formula	symmetry	functional	result
rhombohedral AlAg2IO6	R3, #146	r2SCAN+rVV10	volume of the conventional unit cell (hexagonal axes) 373.2 Å³; number of formula units Z 3
Ac2CdZrO6	P21/c	DFT (r2SCAN)	volume of the conventional unit cell (Z = 2) 302.6 Å³
monoclinic Mo3WS8	Cm, #8	PBE+D3(BJ)	volume of the conventional unit cell 413.1 Å³; number of formula units Z 2; volume per atom 17.21 Å³
orthorhombic PdLu3	Pnma, #62	DFT (r2SCAN)	volume of the conventional unit cell 412.6 Å³; number of atoms in the cell 16
tetragonal Bi2Sr4O	I4/mmm, #139	SCAN	volume of the conventional unit cell (14 atoms) 435.3 Å³
orthorhombic Zr4Si5Se	Cmcm, #63	DFT (r2SCAN)	volume of the conventional unit cell (40 atoms) 709.2 Å³
triclinic Mn11Na4O24	P1, #1	r2SCAN+U	volume of the conventional unit cell (39 atoms) 432.9 Å³
monoclinic MoOF3 (molybdenum oxytrifluoride)	P2_1/c, #14	DFT (r2SCAN)	volume of the conventional unit cell (Z = 4) 284.2 Å³; volume per atom 14.21 Å³
monoclinic BiAl2SbTe4	P2/m, #10	DFT (PBEsol)	volume of the conventional unit cell 217.0 Å³; number of formula units Z 1
type-II clathrate germanium	Fd-3m, #227	r2SCAN+rVV10	volume of the conventional unit cell 3513 Å³; number of atoms in the cell 136
rhombohedral Fe17La2	R-3m, #166	DFT (PBEsol)	volume of the conventional unit cell (hexagonal axes) 735.8 Å³; number of atoms in the cell 57
rhombohedral ordered InP0.5As0.5	R-3m, #166	PET-OMat-S (machine-learned potential)	volume of the conventional unit cell (hexagonal axes, 24 atoms) 681.8 Å³
fcc platinum	-	DFT (PBE)	volume of the conventional unit cell 62.28 Å³; number of atoms in the cell 4
tetragonal Ni3Pd3CoMn	P-4m2, #115	DFT (r2SCAN)	volume of the conventional unit cell (8 atoms) 102.5 Å³; volume per atom 12.82 Å³
monoclinic V8Ag7O24	C2, #5	DFT (r2SCAN)	volume of the conventional unit cell (78 atoms) 1143 Å³
rock-salt indium phosphide	Fm-3m, #225	MS2	volume of the conventional unit cell (8 atoms) 163.4 Å³
monoclinic SnTiSe4	C2/m, #12	DFT-LDA	volume of the conventional unit cell 271.1 Å³; number of atoms in the cell 12; volume per atom 22.59 Å³
rhombohedral ordered Mg0.5Zn0.5Sn0.5Ge0.5O3	R3, #146	rigid-ion Morse (force field)	volume of the conventional unit cell (hexagonal axes) 316.6 Å³; number of atoms in the cell 30
tetragonal AlNi5Se	P4/mmm, #123	DFT (r2SCAN)	volume of the conventional unit cell 84.28 Å³; number of atoms in the cell 7
monoclinic BiSrO3	-	DFT (r2SCAN)	volume of the conventional unit cell (20 atoms) 310.0 Å³; volume per atom 15.50 Å³
rhombohedral ThMnBa3S6	R-3c, #167	r2SCAN+rVV10	volume of the conventional unit cell (hexagonal axes, 66 atoms) 1751 Å³; volume per atom 26.53 Å³
orthorhombic Si3GeS4Se4	Imm2, #44	r2SCAN+D3(BJ)	volume of the conventional unit cell 601.8 Å³; number of formula units Z 2
rhombohedral GaYN2	R-3m, #166	LAK	volume of the conventional unit cell (hexagonal axes) 147.1 Å³; number of formula units Z 3
orthorhombic In2ScLaN4	Cmmm, #65	rMS-RPBEl	volume of the conventional unit cell 224.4 Å³; number of atoms in the cell 16
orthorhombic HfGeO4 (hafnium germanate)	Cmmm, #65	DFT (PBE)	volume of the conventional unit cell (Z = 2) 136.4 Å³; volume per atom 11.37 Å³
Sn2CTe6	C222	DFT (PBE)	volume of the conventional unit cell 806.8 Å³; number of atoms in the cell 18
Mg4SSe3	Pmmm	DFT (r2SCAN)	volume of the conventional unit cell 158.1 Å³; number of formula units Z 1
orthorhombic ZnBiAgO4	Imma, #74	DFT (r2SCAN)	volume of the conventional unit cell 385.3 Å³; number of atoms in the cell 28
K3Ra2AmO6	C2/m	DFT (r2SCAN)	volume of the conventional unit cell (Z = 2) 480.5 Å³; volume per atom 20.02 Å³
tetragonal ZnCuSr2O4	P4/mmm, #123	hybrid DFT (HSE06)	volume of the conventional unit cell (Z = 1) 128.6 Å³
orthorhombic AlZn2Cu3	Cmmm, #65	DFT (r2SCAN)	volume of the conventional unit cell (Z = 2) 150.7 Å³
Pr3Pd6Ga2	Immm	DFT (r2SCAN)	volume of the conventional unit cell 441.1 Å³; number of formula units Z 2; volume per atom 20.05 Å³